Computed values

- Eu3O(OH)4 in P-3m1: r²SCAN+rVV10 5d orbital population per Eu atom (occupied states) 0.9, occupied Eu 5d band center relative to the Fermi level -5.64 eV, 4f orbital population per Eu atom (occupied states) 6.9, occupied Eu 4f band center relative to the Fermi level -0.32 eV, 2p orbital population per O atom (occupied states) 4.9, occupied O 2p band center relative to the Fermi level -6.16 eV